First-principles data

SiSe (silicon monoselenide) (space group Cmc2_1), free-standing 2D crystal, 2 monolayers / vdW-DF-cx / cleaving energy 0.32 J/m^2
ordered MoSe1.8Te0.2 (space group Cm), free-standing 2D crystal, 1-layer slab / r²SCAN+D3(BJ) / cleaving energy 0.43 J/m^2